Within DD-RSH-CAM, tetragonal Cs<sub>2</sub>SeI<sub>4</sub> in I4/mmm (ε<sub>biax</sub> = +3% in the (001) plane) is found to have a theoretical E<sub>g</sub>^dir of 3.781 eV.
Within DFT (r2SCAN), orthorhombic Al<sub>2</sub>NP in Pmc2<sub>1</sub> (ε<sub>biax</sub> = -2% in the (010) plane) is found to have a theoretical E<sub>g</sub>^dir of 1.029 eV.
Within DD-r²SCANH, orthorhombic La<sub>4</sub>PtO<sub>8</sub> in Cmmm is found to have a theoretical E<sub>g</sub>^dir of 4.121 eV.
Within HSE06+D3(BJ), C10F8 in P21/c is found to have a theoretical E<sub>g</sub>^dir of 4.069 eV.
In experiments on unstrained CdS (wurtzite, P63mc), the band gap is 2.45 eV. Within hybrid DFT (HSE06), rock-salt cadmium sulfide (+4.5% strain along the [001] axis, no transverse cell relaxation) is found to have a theoretical E<sub>g</sub>^dir of 2.328 eV, a total energy per atom referenced to zero strain of 14.04 meV/atom and an axial stress under uniaxial loading (tensile positive) of 4.476 GPa.
monoclinic TeSe<sub>2</sub> in C2/m (ε<sub>biax</sub> = -3% in the (100) plane) was studied in HSE06+D3(BJ), where its theoretical E<sub>g</sub>^dir equals 1.514 eV, its total energy per atom referenced to zero strain equals 14.04 meV/atom and its average in-plane stress (σ<sub>xx</sub> + σ<sub>yy</sub>)/2 (tensile > 0) equals -2.652 GPa.
GaBP2 in P3m1 (-3% biaxial strain in the (0001) plane) was studied in MN15-L (remark: doubtful: the gap is so narrow that the bands may be crossed or inverted), where its theoretical E<sub>g</sub>^dir equals 1.244 eV.
Within r²SCANh, In3Ga2As5 in C2 (+1.2% biaxial strain in the (100) plane) is found to have a theoretical E<sub>g</sub>^dir of 0.659 eV.